Calculations on MgRh4SnZn2 (P4/mmm, tetragonal) with r²SCAN yield a NN Mg–Rh separation of 2.65 Å, a NN Rh–Zn separation of 2.65 Å and a NN Rh–Sn separation of 2.66 Å. Calculations on Mg2MnO6V (P1, triclinic) with r2SCAN+U yield an effective mass of electrons of 3.20 m_e.